Simulation summary

With r²SCAN+U+rVV10 shifted to the HSE06 gap, we obtain for Ti2ICl3 [Pmn21] a direct-transition absorption onset at α = 1 × 10⁴ cm⁻¹ of 2.77 eV, a computed absorption onset relative to the band gap of 0.16 eV, a 589 nm absorption coefficient due to k-conserving transitions of 0.00 per μm and a maximum theoretical PV efficiency for a 0.5-micrometer-thick absorber (direct absorption only) of 6.0 %.